Within DFT (r2SCAN), Ga₄CoRe (space group F222) is found to have a density of 10.53 g/cm³ and a cohesive energy of 4.02 eV atom⁻¹.

TaTiNaO₅ (space group C2/c) was studied in r2SCAN+U, where its density equals 5.10 g/cm³ and its energy relative to competing phases equals 47 meV/atom.

Cs2Ni3S4 (space group Fmmm) was studied in DFT (r2SCAN), where its density equals 4.29 g/cm³, its energy relative to competing phases equals -105 meV/atom and its cohesive energy equals 3.91 eV atom⁻¹.

ZnTc₂Si₂ (space group I4/mmm) was studied in DFT (PBEsol), where its density equals 8.03 g/cm³ and its total DOS at the Fermi energy equals 0.67 per eV per atom.

Within DFT (PBE), FeCsS₂ (space group I4̄m2) is found to have a density of 4.07 g/cm³, an energy relative to competing phases of 182 meV/atom and a cohesive energy of 3.66 eV atom⁻¹. When FeCsS2 (Immm) is measured, the density is 3.64 g/cm³ (X-ray density, X-ray diffraction).

AlMg₂LiTe₄ (space group I4̄) was studied in r2SCAN+rVV10, where its density equals 3.92 g/cm³, its energy relative to competing phases equals 9 meV/atom and its cohesive energy equals 3.30 eV atom⁻¹.

ScSeI (space group Pmmn) was studied in vdW-DF-cx, where its density equals 4.63 g/cm³ and its energy relative to competing phases equals 0 meV/atom.

Within r2SCAN+rVV10, BiF3 (space group R-3c) is found to have a density of 6.22 g/cm³, an energy relative to competing phases of 157 meV/atom and a cohesive energy of 3.79 eV atom⁻¹. Experiment gives BiF3 (phase not stated) a density of 8.32 g/cm³ and a cohesive energy of 3.47 eV per atom (heats of formation).

Within DFT (PBE), LiZnH2(BH4) (space group Cc) is found to have a density of 1.67 g/cm³, an energy relative to competing phases of 99 meV/atom and a cohesive energy of 2.63 eV atom⁻¹.

AlMo₂Nb (space group Ama2) was studied in r2SCAN+rVV10, where its density equals 8.22 g/cm³, its energy relative to competing phases equals 4 meV/atom, its cohesive energy equals 5.89 eV atom⁻¹ and its total DOS at the Fermi energy equals 0.63 per eV per atom.

famatinite-type In₀.₂₅Ga₀.₇₅P was studied in DFT (r2SCAN), where its density equals 4.323 g/cm³, its avg. NN distance rNN equals 2.384 Å, its cell length a equals 5.566 Å, its length of lattice vector c equals 11.11 Å and its ⟨d⟩ from the P site to its 4 NNs equals 2.410 Å.

Within r2SCAN+rVV10, MnMgP₂S₆ (space group C2) is found to have a density of 2.68 g/cm³, an energy relative to competing phases of 3 meV/atom and a cohesive energy of 3.87 eV atom⁻¹.

Cd₃Tl₂Se₄ (space group Ibam) was studied in r2SCAN+rVV10, where its density equals 6.92 g/cm³, its energy relative to competing phases equals 52 meV/atom and its cohesive energy equals 2.74 eV atom⁻¹.

Within DFT (r2SCAN), BaPoTeO6 (space group P-6c2) is found to have a density of 6.09 g/cm³ and a cohesive energy of 4.25 eV atom⁻¹.

Within r2SCAN+rVV10, Co₃Fe₃Si₂ (space group P4̄m2) is found to have a density of 7.72 g/cm³, an energy relative to competing phases of -18 meV/atom, a cohesive energy of 5.32 eV atom⁻¹ and a total DOS at the Fermi energy of 0.19 per eV per atom.

Within DFT (r2SCAN), CoBO₃ (space group C2/c) is found to have a density of 5.27 g/cm³, an energy relative to competing phases of 52 meV/atom and a cohesive energy of 5.77 eV atom⁻¹.